DFT results

## Na2Ni3O5 (space group P-1, no. 2)
r2SCAN+U results
ΔH_f: -1.3 eV per atom